Computed values

r²SCAN run on La2Ni [C2/m] finished: unit-cell volume = 338.6 Å³, number of atoms in the cell = 12
HSE run on Ga3NaN3H [R3m] finished: unit-cell volume (hexagonal axes, Z = 9) = 844.6 Å³
GGA-PBEsol run on Al8Ni6MgTb2Si [Cmmm] finished: unit-cell volume = 538.6 Å³, number of formula units Z = 2
MACE-MPA-0 (machine-learned potential) run on hafnium zirconium tungsten nitride Hf2ZrW3N6 [P3] finished: unit-cell volume = 138.6 Å³, number of atoms in the cell = 12
HSE run on BaCaTc2O6 [R32] finished: unit-cell volume (hexagonal axes) = 371.7 Å³, number of atoms in the cell = 30
r²SCAN run on Ba4SbTe2F [I4/mmm] finished: unit-cell volume = 654.4 Å³, number of formula units Z = 2
r²SCAN run on intermetallic HfPd5Ag2 [I4/mmm] finished: unit-cell volume = 255.2 Å³, number of atoms in the cell = 16
GGA-PBEsol run on intermetallic NiCu2Al [I4/mmm] finished: unit-cell volume = 92.56 Å³, number of formula units Z = 2
GGA-PBEsol run on intermetallic Cu3AgAl3 [P1] finished: unit-cell volume (7 atoms) = 95.31 Å³
r²SCAN run on intermetallic Ca6Pd5 [Immm] finished: unit-cell volume = 517.0 Å³, number of atoms in the cell = 22
r²SCAN run on yttrium aluminum nitride YAl3N4 [Pm-3m] finished: unit-cell volume (8 atoms) = 82.65 Å³, volume per atom = 10.33 Å³
HSE run on Cs6OTe2 [Fm-3m] finished: unit-cell volume (Z = 4) = 1577 Å³
r²SCAN run on silver telluride AgTe2 [C2] finished: unit-cell volume (12 atoms) = 414.1 Å³
EAM (force field) run on intermetallic Au2Cu [P63/mmc] finished: unit-cell volume (Z = 2) = 92.09 Å³
GGA-PBEsol run on strontium magnesium zirconium oxide Sr3MgZr4O12 [P-42m] finished: unit-cell volume (20 atoms) = 266.4 Å³
MACE-MPA-0 (machine-learned potential) run on intermetallic Pt2Cu7 [Immm] finished: unit-cell volume (Z = 2) = 232.9 Å³
GGA-PBEsol run on sodium copper bromide NaCuBr2 [R-3m] finished: unit-cell volume (hexagonal axes) = 260.3 Å³, number of formula units Z = 3
r²SCAN run on sodium thallium bromide Na3TlBr4 [Pm-3m] finished: unit-cell volume (8 atoms) = 242.9 Å³, volume per atom = 30.36 Å³
r²SCAN run on Hf2N2S [P63/mmc] finished: unit-cell volume (Z = 2) = 142.0 Å³
r²SCAN run on hcp aluminium [P63/mmc] finished: unit-cell volume = 32.02 Å³, number of atoms in the cell = 2, volume per atom = 16.01 Å³
PET-MAD-S 1.6 (machine-learned potential) run on MgO [Fm-3m] finished: unit-cell volume (8 atoms) = 74.23 Å³, volume per atom = 9.278 Å³
GGA-PBEsol run on silver copper zinc bromide AgCuZnBr4 [Pc] finished: unit-cell volume = 373.7 Å³, number of atoms in the cell = 14, volume per atom = 26.69 Å³
r²SCAN run on calcium silver germanide CaAg3Ge2 [Imma] finished: unit-cell volume = 490.3 Å³, number of atoms in the cell = 24
r2SCAN0 run on TaZr6LaBa8O24 [Pm-3m] finished: unit-cell volume = 604.0 Å³, number of atoms in the cell = 40